Simulation summary

HSE06 hybrid DFT run on TaNb3Au6 (Amm2) finished: volume of the unit cell = 346.9 Å³, number of formula units Z = 2, volume per atom = 17.34 Å³
DFT (PBEsol) run on ScMnS3 (Pnma) finished: volume of the conventional unit cell = 334.7 Å³, number of formula units Z = 4
LAK run on B1 InN finished: unit-cell volume = 104.1 Å³, number of atoms in the cell = 8, volume per atom = 13.02 Å³
r2SCAN meta-GGA run on Ti2GeH (I4/mcm) finished: volume of the unit cell = 200.0 Å³, number of formula units Z = 4
r2SCAN meta-GGA run on PtNi7 (P-6m2) finished: cell volume V = 90.20 Å³, number of formula units Z = 1, volume per atom = 11.27 Å³
DFT (PBEsol) run on BaSrZr2O6 (P4/mmm) finished: conventional cell volume = 144.0 Å³, number of formula units Z = 1, volume per atom = 14.40 Å³
DFT (PBEsol) run on Pb2MnWO6 (C2/m) finished: cell volume V = 258.9 Å³, number of atoms in the cell = 20, volume per atom = 12.94 Å³
vdW-DF3-opt2 run on CsCl-type CsI (Pm-3m) finished: unit cell volume = 91.88 Å³, number of atoms in the cell = 2
AM05 run on HfTiN2S (I4mm) finished: volume of the conventional unit cell (Z = 2) = 181.3 Å³
DFT (PBEsol) run on BaSrRu2O6 (Imm2) finished: volume of the conventional unit cell = 246.7 Å³, number of formula units Z = 2
r2SCAN meta-GGA run on MgCdZn4O6 (P2/m) finished: unit cell volume (Z = 1) = 123.7 Å³
r2SCAN+U+rVV10 run on PdV2O6 (P-1) finished: unit cell volume = 100.5 Å³, number of atoms in the cell = 9, volume per atom = 11.17 Å³